DFT results

Compound  Symmetry  Theory  Computed absorption onset relative to the band gap [eV]  Direct optical absorption onset E_onset at 10 μm⁻¹ [eV]  Absorption coefficient at 589 nm from direct transitions [per μm]  Photovoltaic efficiency limit of a 0.5 μm film from direct optical transitions [%]
SnGeSe2  R3m, no. 160  r2SCAN+rVV10 shifted to the HSE06 gap  1.16  1.53  21  1.0
Tl2TiCl5  Pmmm  r2SCAN+U+rVV10 shifted to the HSE06 gap  1.54  4.41  0.00  0.2
GdHTe  P-6m2, no. 187  r2SCAN shifted to the HSE06 gap  0.05  2.87  0.00  14.2
K2PtTe2  Immm, no. 71  r2SCAN+rVV10 shifted to the HSE06 gap  0.87  2.58  0.34  10.7
Y2Sc4Te9  P-3c1, no. 165  r2SCAN+rVV10 shifted to the HSE06 gap  0.17  2.00  19  28.0
Cs2K2SI2  I4/mmm, no. 139  r2SCAN+rVV10 shifted to the HSE06 gap  0.23  4.92  0.00  7.9
CuCrP2S6 (copper chromium thiophosphate)  P21/c, no. 14  r2SCAN+rVV10 shifted to the HSE06 gap  0.06  2.65  0.00  14.6
Gd2V2O7  C2, no. 5  r2SCAN+U shifted to the HSE06 gap  0.19  2.63  0.00  8.3
FrKPo2  P-6m2, no. 187  r2SCAN+rVV10 shifted to the HSE06 gap  0.43  2.81  2.1  12.3
Fe3TiSn2(PO4)6  R3, no. 146  r2SCAN+U shifted to the HSE06 gap  0.00  3.19  0.00  12.0
CaReO3  Imm2, no. 44  r2SCAN shifted to the HSE06 gap  0.01  3.00  0.00  15.3
SrTeSe2  Cmc21, no. 36  r2SCAN+rVV10 shifted to the HSE06 gap  0.07  2.09  10  28.1
Mn2O(PO4)  Pnma, no. 62  r2SCAN+U shifted to the HSE06 gap  0.01  2.84  0.00  11.1
Rb4US5  I4/m, no. 87  r2SCAN+rVV10 shifted to the HSE06 gap  0.31  2.44  0.00  13.7
K3Li2NbF9  P-3m1, no. 164  r2SCAN shifted to the HSE06 gap  0.04  8.20  0.00  2.6
RbKCuAs  P21/m  r2SCAN+rVV10 shifted to the HSE06 gap  0.34  2.45  0.40  18.1